Calculated properties

## BiIrSr₂O₆ (P-1)
MACE-MPA-0 (machine-learned potential) results
remark: not the ground state; doubtful
unit cell volume: 147.1 Å³
number of atoms in the cell: 10

## PdMn₂Te₄ (Fd-3m)
r2SCAN+rVV10 results
cell volume V (56 atoms): 1436 Å³